DFT results

According to r²SCAN+rVV10, glassy Hf<sub>0.85</sub>Si<sub>0.15</sub>O<sub>1.41</sub>N<sub>0.4</sub> (remark: a learned potential made the glass) has a vibrational contribution to the entropy at 300 K of 2.33 k_B per atom and a zero-point energy per atom of 73.2 meV per atom.

At the r2SCAN level, YIr<sub>3</sub>B<sub>2</sub> [P6/mmm] shows an entropy of lattice vibrations at 50 K of 23.4 J/(mol K), an entropy of lattice vibrations at 100 K of 66.0 J/(mol K), an entropy of lattice vibrations at 200 K of 133.2 J/(mol K), an entropy of lattice vibrations at 298 K of 182.4 J/(mol K), an entropy of lattice vibrations at 600 K of 278.4 J/(mol K) and an entropy of lattice vibrations at 1000 K of 352.8 J/(mol K).

At the PBEsol+DMFT level, TiZnSn [P6<sub>3</sub>/mmc] (lattice parameters set to TiZnAl values) shows an electronic specific-heat coefficient γ of 13.173 mJ/(mol K²).

According to r2SCAN, amorphous Mo52Ta26Ti22 (remark: a learned potential made the glass; some cells are partly ordered) has a vibrational contribution to the entropy at 300 K of 4.20 k_B per atom and a zero-point energy per atom of 29.7 meV per atom.

According to r2SCAN, SrFe<sub>2</sub>Ga<sub>3</sub> [Cmcm] has a formation energy relative to the convex hull of 104 meV per atom, a cohesive energy (E<sub>coh</sub>) of 3.54 eV atom⁻¹, a DOS(E<sub>F</sub>) of 0.49 per eV per atom, a bare electronic specific heat coefficient γ of 6.90 mJ/(mol K²) and a ρ of 6.22 g/cc.

According to r2SCAN, RuSi<sub>4</sub>P<sub>4</sub> [P1] has a volume V at T = 300 K of 16.94 Å^3/atom, a density at 300 K of 3.67 g/cc, a static-lattice bulk modulus of 128 GPa, an inverse compressibility at 0 K of 126 GPa, an inverse compressibility at 300 K of 125 GPa and a heat capacity C<sub>p</sub> at 300 K of 180.9 J/(mol K).

At the r2SCAN level, ordered PtIn<sub>0.5</sub>Ga<sub>0.5</sub> [P2<sub>1</sub>/m] shows a formation energy relative to the convex hull of 0.0 meV per atom, a cohesive energy (E<sub>coh</sub>) of 4.83 eV atom⁻¹, a DOS(E<sub>F</sub>) of 0.24 per eV per atom, a bare electronic specific heat coefficient γ of 1.14 mJ/(mol K²), a ρ of 13.04 g/cc and a SOC-corrected formation energy of -0.649 eV atom⁻¹.

At the r2SCAN level, YPd<sub>4</sub>Zn<sub>8</sub> [I4/mmm] shows a formation energy relative to the convex hull of 59 meV per atom, a cohesive energy (E<sub>coh</sub>) of 2.95 eV atom⁻¹, a DOS(E<sub>F</sub>) of 0.44 per eV per atom, a bare electronic specific heat coefficient γ of 13.4 mJ/(mol K²) and a ρ of 8.45 g/cc.

According to r2SCAN, Fe<sub>7</sub>Co [C2/m] has a formation energy relative to the convex hull of 5 meV per atom, a cohesive energy (E<sub>coh</sub>) of 4.74 eV atom⁻¹, a DOS(E<sub>F</sub>) of 0.63 per eV per atom, a bare electronic specific heat coefficient γ of 11.92 mJ/(mol K²) and a ρ of 8.05 g/cc.

At the PBEsol+DMFT level, Co<sub>2</sub>AlGa<sub>2</sub> [P-3m1] (lattice parameters set to Co<sub>2</sub>AlSi<sub>2</sub> values) shows an electronic specific-heat coefficient γ of 12.940 mJ/(mol K²).

According to r²SCAN+rVV10, glassy C<sub>40</sub>N<sub>11</sub>Si<sub>49</sub> (ρ = 2.800 g/cm³) (remark: a learned potential made the glass) has a vibrational contribution to the entropy at 300 K of 1.26 k_B per atom and a zero-point energy per atom of 101 meV per atom.

At the PBEsol+DMFT level, Co<sub>2</sub>WSi<sub>2</sub> [I4/mmm] shows an electronic specific-heat coefficient γ of 9.970 mJ/(mol K²).

According to PBEsol, Cu2InGaS4 [I-4] has an average linear thermal expansion coefficient at 300 K of 7.276 ppm/K, a mean Gruneisen parameter ⟨γ⟩ (300 K) of 0.913, a C<sub>p</sub> at 300 K of 182.16 J/(mol K) and an entropy (298.15 K) of 250.72 J/(mol K).

At the r2SCAN level, Nb<sub>4</sub>MoGe<sub>3</sub> [I4/mcm] shows a formation energy relative to the convex hull of 0.0 meV per atom, a cohesive energy (E<sub>coh</sub>) of 5.86 eV atom⁻¹, a DOS(E<sub>F</sub>) of 0.60 per eV per atom, a bare electronic specific heat coefficient γ of 11.28 mJ/(mol K²) and a ρ of 8.73 g/cc.

According to PBEsol+DMFT, VNi<sub>3</sub>Se<sub>4</sub> [P-43m] has an electronic specific-heat coefficient γ of 46.216 mJ/(mol K²).

According to PBEsol, Y3SnC [Pm-3m] has a lowest optical phonon frequency at Γ (imaginary shown as negative) of 105.6 1/cm, an average linear thermal expansion coefficient at 300 K of 8.376 ppm/K, a mean Gruneisen parameter ⟨γ⟩ (300 K) of 1.318, a C<sub>p</sub> at 300 K of 115.85 J/(mol K) and an entropy (298.15 K) of 164.95 J/(mol K).